Calculated properties

Crystal & Symmetry & System & Functional & Result \\
\hline
CrCoNiRh & Pmmm & - & r²SCAN & Cr 3d PDOS at EF (states/eV/Cr atom) 0.65; Co 3d PDOS at EF (states/eV/Co atom) 0.85; Ni 3d PDOS at EF (states/eV/Ni atom) 0.48; Rh 4d PDOS at EF (states/eV/Rh atom) 0.54 \\
C2N2O & Cmce & - & r2SCAN+D3(BJ) & median photon energy hν for optical transitions 9.012 eV \\
Ca2FeSbO6 & P21/c & - & r2SCAN+U and HSE06 & wavenumber of the most intense infrared band 617 cm-1; highest infrared intensity among the vibrational modes 848 km/mol; total IR intensity 9071 km/mol; maximum polar LO phonon wavenumber 742 cm-1 \\
BaNiScTe3 & C2/m & - & r2SCAN+rVV10 & calculated Eg (with SOC) 0.00 eV \\
Zr5RuCo4 & P4/mmm & (110) surface, 9.0 Å thick & HSE06 & DOS within ~0.2 eV of EF 0.514 states/eV per atom; spin polarization ratio near the Fermi energy 7.14 %; maximum site-projected spin moment 1.762 Bohr magnetons \\
C6H9ClCuN2O4 & P-1 & - & r2SCAN+rVV10 & magnetization M 0.0 μB/atom \\
CeAuBi2 & P4/nmm & - & r2SCAN+rVV10 & average QTAIM charge of Ce 1.47 e; average QTAIM charge of Au -0.73 e; average QTAIM charge of Bi -0.37 e \\
MgBeTe2 & Pmn2_1 & T/K = 300 & r2SCAN+rVV10 & κ_lat 14 W/(m·K); lattice thermal conductivity κ_pure of isotopically pure material 15 W/(m·K); lattice thermal conductivity at a grain size of 100 nm 6.5 W/(m·K); phonon thermal diffusivity Dph 10 mm²/s; CV/V 1.35 MJ/(m³ K); anharmonic phonon linewidth as a percentage of phonon frequency (weighted by heat capacity) 0.63 \\